Crystal; Symmetry; Method; Remark; Result
chalcopyrite AgInTe2; -; r2SCAN+rVV10; -; "volume of the unit cell 535.2 Å³; number of formula units Z 4; volume per atom 33.45 Å³"
cubic Hf6CuAu; Pm-3; r2SCAN; -; "unit cell volume 158.2 Å³; number of atoms in the cell 8"
orthorhombic K2SO4; Pnma; BEEF-vdW; -; "volume of the conventional unit cell (Z = 4) 467.0 Å³; volume per atom 16.68 Å³"
cubic Ir2GaAl; Fm-3m; r2SCAN; -; "unit cell volume 217.9 Å³; number of atoms in the cell 16"
Sc2CuN; Cmcm; r2SCAN; -; "conventional cell volume (16 atoms) 229.9 Å³; volume per atom 14.37 Å³"
rhombohedral SnVS4; R3m; LDA; doubtful: it relaxed to a cell whose proportions differ from the given one's by over 8%; "volume of the conventional unit cell (hexagonal axes, Z = 3) 320.7 Å³; volume per atom 17.82 Å³"
trigonal Ag3O; P-31m; HSE06; -; "unit-cell volume (Z = 2) 124.4 Å³; volume per atom 15.55 Å³"
tetragonal Pd5PbAs; P4/mmm; PBEsol; -; "volume of the conventional unit cell 114.9 Å³; number of formula units Z 1"
L10 NiPt; P4/mmm; r2SCAN; -; "unit cell volume 26.23 Å³; number of atoms in the cell 2"
hexagonal Zr3CuAl3Si2; P-62m; r2SCAN; -; "conventional cell volume (9 atoms) 149.1 Å³; volume per atom 16.57 Å³"
Dion–Jacobson phase CsSr2Nb3O10; -; r2SCAN; -; "cell volume V 239.7 Å³; number of formula units Z 1"
orthorhombic Sr5MnO6; Pca21; r2SCAN; -; "cell volume 811.2 Å³; number of formula units Z 4; volume per atom 16.90 Å³"
cubic Au3Cu; Pm-3m; WC; -; "cell volume (4 atoms) 63.15 Å³; volume per atom 15.79 Å³"
MgGaScSe2Te2; C2; LDA; -; "conventional cell volume 400.3 Å³; number of formula units Z 2; volume per atom 28.60 Å³"
NH4At; Imm2; r2SCAN; -; cell volume (Z = 2) 207.0 Å³
HfTiSn2C4; P3m1; HSE06; -; "volume of the unit cell 121.8 Å³; number of formula units Z 1"
monoclinic LuMnPb4; P2/m; PBE; -; unit cell volume (12 atoms) 329.5 Å³
monoclinic Mg2CdTe3; Cc; r2SCAN+rVV10; -; "unit-cell volume (24 atoms) 810.5 Å³; volume per atom 33.77 Å³"
ZrCu2In; Fm-3m; PBEsol; -; "cell volume V 255.2 Å³; number of atoms in the cell 16; volume per atom 15.95 Å³"
monoclinic BaPI; Cc; PBE; -; "volume of the unit cell 441.4 Å³; number of atoms in the cell 12"
monoclinic B2S2O9; C2; r2SCAN+rVV10; -; unit-cell volume (Z = 2) 271.7 Å³
tetragonal UPSe; P4/nmm; r2SCAN; -; "cell volume V (6 atoms) 130.6 Å³; volume per atom 21.77 Å³"
tetragonal Al2SbBi; P-4m2; LDA; -; "conventional cell volume 118.6 Å³; number of formula units Z 1"
rock-salt ZnTe; Fm-3m; TM; -; unit cell volume (8 atoms) 180.5 Å³